Calculated properties

r²SCAN run on ordered MgS0.5Se0.5 (#122) finished: unit-cell volume = 388.9 Å³, number of atoms in the cell = 16, volume per atom = 24.31 Å³
r²SCAN run on OsThSi (#129) finished: unit-cell volume = 124.9 Å³, number of atoms in the cell = 6
optB88-vdW run on ZrScMg (#129) finished: unit-cell volume = 137.7 Å³, number of formula units Z = 2, volume per atom = 22.96 Å³
r²SCAN+D4 run on olivine dicobalt silicate finished: unit-cell volume = 290.1 Å³, number of atoms in the cell = 28
r²SCAN+rVV10 run on portlandite (calcium dihydroxide) finished: unit-cell volume (5 atoms) = 52.50 Å³
HSE06 run on CuFe2Se4 (C2/m) finished: unit-cell volume = 267.5 Å³, number of atoms in the cell = 14, volume per atom = 19.10 Å³
r²SCANh run on Ag7Cu8InAl16S32 (Cm) finished: unit-cell volume (Z = 2) = 2545 Å³
r²SCAN+rVV10 run on NaZnMoO4(OH) (Pnma) finished: unit-cell volume (36 atoms) = 434.2 Å³
mBEEF run on La6C2BiSb (Fm-3m) finished: unit-cell volume = 1106 Å³, number of formula units Z = 4
GFN1-xTB (tight binding) run on GaIn2AlN4 (#6) finished: unit-cell volume = 119.3 Å³, number of formula units Z = 1
r²SCAN+SOC run on Mg3BN3 (P4/mmm) finished: unit-cell volume (Z = 1) = 74.64 Å³, volume per atom = 10.66 Å³
LDA run on PtSnMo6 (#200) finished: unit-cell volume = 123.5 Å³, number of formula units Z = 1